Computed values

Crystal; Space group; Theory; Result
SnPbW2S8; P1, triclinic; vdW-DF-C09; cell volume (Z = 1) 248.4 Å³
Mo2V2S5Se3; P3m1, trigonal; PBE+D3(BJ); "cell volume 214.2 Å³; number of formula units Z 1"